Sr2CaBi2 [P-3m1] | DFT (r2SCAN) | r2SCAN gap without SOC 0.56 eV
Ba₃Se₂Br₂ [C2/m] | DFT (r2SCAN) | r2SCAN gap without SOC 2.98 eV
HgSrLi₂F₈ [P1̄] | DFT (r2SCAN) | r2SCAN gap without SOC 0.58 eV
TaCsB₂O₆ [Pmn2₁] | DFT (r2SCAN) | r2SCAN gap without SOC 3.96 eV
K10SrSi12 [I-43m] | DFT (r2SCAN) | r2SCAN gap without SOC 1.42 eV
Mo₂AlAgO₈ [C2/c] | DFT (r2SCAN) | r2SCAN gap without SOC 3.14 eV
Bi₂ClF₅ [Immm] | DFT (r2SCAN) | r2SCAN gap without SOC 4.37 eV
NbFr₃TeS₃ [R3m] | DFT (r2SCAN) | r2SCAN gap without SOC 2.45 eV
Mg₂Fr₂Po₃ [C2/m] | DFT (r2SCAN) | r2SCAN gap without SOC 1.19 eV
BaMg₃C₄O₁₂ [R32] | DFT (r2SCAN) | r2SCAN gap without SOC 5.49 eV
C₈H₂₄Br₂N₄ [P2₁/c] | DFT (r2SCAN) | r2SCAN gap without SOC 5.36 eV